Calculated properties

* VMoS₄ (space group Pm, #6): rVV10 volume of the conventional unit cell 107.6 Å³, number of atoms in the cell 6
* Cu₂MgGeTe₄ (space group I4̄2m, #121): PBEsol volume of the conventional unit cell 445.6 Å³, number of atoms in the cell 16
* AgCu₂PdCl₈ (space group P2/m, #10): r2SCAN+U+rVV10 volume of the conventional unit cell (12 atoms) 271.9 Å³
* Rb₂BaSnSb₂ (space group Pmc2₁, #26): r2SCAN+rVV10 volume of the conventional unit cell 473.2 Å³, number of formula units Z 2
* Al₃InGa₄As₈ (space group R3m, #160): GFN1-xTB (tight binding) volume of the conventional unit cell (hexagonal axes) 1113 Å³, number of atoms in the cell 48
* Y2FeNiGe4 (space group Amm2): PBEsol volume of the conventional unit cell (Z = 2) 277.6 Å³, volume per atom 17.35 Å³
* Nb₂V₅O₁₀ (space group P1̄, #2): r²SCAN volume of the conventional unit cell (17 atoms) 190.1 Å³
* Sc2O3 (space group P-3m1): MACE-MPA-0 (machine-learned potential) volume of the conventional unit cell (5 atoms) 56.28 Å³